Simulation summary

[SevenNet-0 (machine-learned potential)] BaScBO3F2 (P-62c): conventional cell volume (16 atoms) = 217.3 Å³, volume per atom = 13.58 Å³
[PBEsol] AgBF4 (Cmcm): unit cell volume = 324.0 Å³, number of atoms in the cell = 24
[r²SCAN+rVV10] C12H10Cd2N16 (P-1): unit cell volume (40 atoms) = 444.8 Å³
[r²SCAN+rVV10] LiInSn2Sb4 (I-42m): cell volume = 533.1 Å³, number of formula units Z = 2
[PBEsol] SnCu₅Ge (P4/mmm): unit cell volume = 99.21 Å³, number of atoms in the cell = 7
[PBEsol] FeSi-type AlPt: unit cell volume = 115.4 Å³, number of formula units Z = 4, volume per atom = 14.42 Å³
[r2SCAN] AgCo₂Zr₃ (P4/mmm): volume of the unit cell = 103.3 Å³, number of atoms in the cell = 6
[PBE] cubic U₃Si: cell volume V = 77.24 Å³, number of formula units Z = 1
[MACE-MPA-0 (machine-learned potential)] AuCoBa₄ (C2/m): unit cell volume (12 atoms) = 566.2 Å³
[r²SCAN+rVV10] CaZrF6 (Pmn21): unit cell volume = 187.0 Å³, number of atoms in the cell = 16
[SevenNet-l3i5 (machine-learned potential)] ZrSi₄C₅ (R3m): volume of the conventional unit cell (hexagonal axes, Z = 3) = 350.1 Å³
[r2SCAN] Si₂Se (Cmcm): cell volume = 283.4 Å³, number of formula units Z = 4
[PBEsol] Al₄W₂La (I4/mmm): unit cell volume (14 atoms) = 247.8 Å³
[r2SCAN] skutterudite IrAs₃: cell volume V = 617.3 Å³, number of atoms in the cell = 32
[PET-OMat-S (machine-learned potential)] InRb₂CsCl₄ (P2/m): volume of the unit cell (Z = 1) = 306.3 Å³
[r²SCAN+U] Ni₄Na₃O₈ (P2/m): cell volume V = 153.8 Å³, number of atoms in the cell = 15, volume per atom = 10.25 Å³
[HSE06] MoGeSi (I4mm): cell volume (Z = 2) = 84.17 Å³, volume per atom = 14.03 Å³
[Tersoff (force field)] diamond-cubic Ge (Fd3̄m): volume of the unit cell = 181.0 Å³, number of atoms in the cell = 8, volume per atom = 22.63 Å³
[PBE+U] SrSb₂Co₂O₇ (C2): volume of the conventional unit cell (Z = 2) = 418.3 Å³
[HSE06] TiMgN₂ (R3̄m): cell volume (hexagonal axes, Z = 3) = 116.2 Å³, volume per atom = 9.680 Å³
[RPBE] ZnCdS₂ (P4̄m2): unit cell volume = 95.14 Å³, number of formula units Z = 1
[Tersoff (force field)] orthorhombic tridymite (SiO2) (C2221): cell volume = 377.0 Å³, number of formula units Z = 8
[OFR2] Sc₂C (P3̄m1): cell volume V (3 atoms) = 53.25 Å³
[r2SCAN] FeNiSn (F-43m): unit cell volume = 198.0 Å³, number of formula units Z = 4